- MgAg2In [Fm-3m], (110) surface, 4.7 Å film: MS-B86bl (remark: doubtful) density of states within about 0.2 eV of the Fermi level 0.354 states/eV per atom
- Ti4NiCu [P4/mmm]: vdW-DF3-opt2 density of states within about 0.2 eV of the Fermi level 0.633 states/eV per atom
- SrVNiAs2 [I-4m2]: DFT-HSE06 density of states within about 0.2 eV of the Fermi level 0.182 states/eV per atom, spin polarisation near the Fermi level 35.66 %, largest spin moment on one atom 1.856 μB
- TaPd2In [P4/mmm]: v2-sregTM density of states within about 0.2 eV of the Fermi level 0.764 states/eV per atom, mean Fermi velocity 3.356 10⁵ m/s
- WCd6 [Fm-3m]: DFT (LDA) density of states within about 0.2 eV of the Fermi level 0.575 states/eV per atom
- Zr4AlC2P [P-6m2]: DFT-HSE06 density of states within about 0.2 eV of the Fermi level 0.332 states/eV per atom
- SrLa2Sn2 [P4/mbm]: SG4 density of states within about 0.2 eV of the Fermi level 0.746 states/eV per atom
- MnCo2In [Fm-3m]: DFT (LDA) density of states within about 0.2 eV of the Fermi level 0.689 states/eV per atom, mean Fermi velocity 1.949 10⁵ m/s, spin polarisation near the Fermi level 62.03 %, largest spin moment on one atom 2.701 μB
- Ni3AlSn2 [P4/mmm], at 2.5 GPa: WC density of states within about 0.2 eV of the Fermi level 0.339 states/eV per atom
- Hf3TaCu4 [P4/mmm]: DFT (LDA) density of states within about 0.2 eV of the Fermi level 1.142 states/eV per atom
- Pd7Fe [Fm-3m]: optB86b-vdW+SOC density of states within about 0.2 eV of the Fermi level 1.403 states/eV per atom, largest spin moment on one atom 3.303 μB, largest orbital moment on one atom, in size 0.082 μB
- CaY2As2 [P4/mbm]: DFT-r2SCAN density of states within about 0.2 eV of the Fermi level 0.220 states/eV per atom
- Li3SmBi2 [P-3m1], (10-10) face, 4.1 Å film: PBEsol+SOC density of states within about 0.2 eV of the Fermi level 1.961 states/eV per atom, largest spin moment on one atom 5.463 μB, largest orbital moment on one atom, in size 1.899 μB
- CoNiAl5 [Cm]: DFT-r2SCAN density of states within about 0.2 eV of the Fermi level 0.456 states/eV per atom
- W (tungsten) [Pm-3n], +1% uniaxial strain along [110]: DFT-PBEsol density of states within about 0.2 eV of the Fermi level 0.311 states/eV per atom, energy relative to the unstrained cell 1.576 meV/atom, uniaxial stress, positive in tension 3.163 GPa
- fcc palladium: OFR2 density of states within about 0.2 eV of the Fermi level 2.241 states/eV per atom, mean Fermi velocity 2.875 10⁵ m/s